Calculated properties

According to r2SCAN+rVV10, Y2ScTe3 [Immm] has an ω_p of 4.78 eV, a Fermi velocity v_F (rms) of 6.40 ×10⁵ m/s, an electrical resistivity times electron MFP of 14.4 ×10⁻¹⁶ Ω m², a lowest plasma frequency ω_p of 4.04 eV, a largest principal plasma frequency of 5.36 eV and a ρλ product along the best axis of 11.8 ×10⁻¹⁶ Ω m².

According to r²SCAN, W7Mo5 [C2/m] has an ω_p of 7.04 eV, a Fermi velocity v_F (rms) of 8.24 ×10⁵ m/s, an electrical resistivity times electron MFP of 8.80 ×10⁻¹⁶ Ω m², a lowest plasma frequency ω_p of 6.92 eV, a largest principal plasma frequency of 7.11 eV and a ρλ product along the best axis of 8.57 ×10⁻¹⁶ Ω m².

According to r²SCAN, Mg5In4 [I4/mmm, tetragonal] has an ω_p of 7.52 eV, a Fermi velocity v_F (rms) of 11.3 ×10⁵ m/s, an electrical resistivity times electron MFP of 10.5 ×10⁻¹⁶ Ω m², a lowest plasma frequency ω_p of 7.32 eV, a largest principal plasma frequency of 7.91 eV and a ρλ product along the best axis of 9.35 ×10⁻¹⁶ Ω m².

At the r²SCAN level, RhAgSn4 [I4/mcm, tetragonal] shows an ω_p of 3.29 eV, a Fermi velocity v_F (rms) of 5.38 ×10⁵ m/s, an electrical resistivity times electron MFP of 26.4 ×10⁻¹⁶ Ω m², a lowest plasma frequency ω_p of 2.75 eV, a largest principal plasma frequency of 4.18 eV and a ρλ product along the best axis of 17.9 ×10⁻¹⁶ Ω m².